When SnCaCu2SSe3 in Cm is calculated with PBE0+SOC, the cell volume V is 401.9 Å³, the number of atoms in the cell is 16 and the volume per atom is 25.12 Å³.
When Al8Rh5Ir in P2/m is calculated with PET-OMat-S (machine-learned potential), the volume of the unit cell (Z = 1) is 209.7 Å³ and the volume per atom is 14.98 Å³.
When Ti4Bi2NaKO12 in Amm2 is calculated with r²SCAN, the unit cell volume is 504.4 Å³ and the number of formula units Z is 2.
When Sn4SiGeAs8 in Pm is calculated with r²SCAN, the unit cell volume is 403.9 Å³ and the number of formula units Z is 1.
When IrSeBr in F-43m is calculated with r²SCAN+D4, the cell volume is 1169 Å³ and the number of atoms in the cell is 48.
We ran r²SCAN+rVV10 on ScAuO2 in P63/mmc and found that its cell volume V (Z = 2) is 109.2 Å³ and its volume per atom is 13.65 Å³.
When LiBaAlBi2 in I-4m2 is calculated with PET-OMat-S (machine-learned potential), the unit-cell volume is 306.6 Å³ and the number of formula units Z is 2.
When Bi2Tl in Cmmm is calculated with PBEsol, the unit cell volume (6 atoms) is 183.5 Å³ and the volume per atom is 30.59 Å³.
We ran r²SCAN on RhTi3C2 in P63/mmc and found that its volume of the conventional unit cell (12 atoms) is 142.2 Å³.
When Zn in Cmcm is calculated with PBEsol, the volume of the conventional unit cell (4 atoms) is 56.91 Å³ and the volume per atom is 14.23 Å³.
When BaSr3(O2)4 in Cmmm is calculated with r²SCAN, the cell volume is 351.8 Å³ and the number of formula units Z is 2.
We ran vdW-DF-cx on Hf2BaSrO6 in P4/mmm and found that its volume of the conventional unit cell is 142.5 Å³ and its number of atoms in the cell is 10.
When YTlSe4 in P4/nbm is calculated with r²SCAN, the unit cell volume (Z = 2) is 325.1 Å³.
When Al2Mo2AgCu3 in P4mm is calculated with SG4, the cell volume V is 110.3 Å³ and the number of atoms in the cell is 8.
When Al2S3 (aluminum sulfide) in Imm2 is calculated with LDA, the cell volume (10 atoms) is 205.1 Å³.
When CuAu-ordered Ga2AsP in P-4m2 is calculated with GFN1-xTB (tight binding), the conventional cell volume is 92.71 Å³, the number of formula units Z is 1 and the volume per atom is 23.18 Å³.